Computed values

## Ag1 In1 La2 S5 (Cmc2₁)
DFT-r2SCAN results
largest thickness-shear coupling k²: 4.1 %
largest effective e_31 of a substrate-clamped film: 0.59 C m⁻²
energy-harvesting figure of merit FOM_max: 1.5 GPa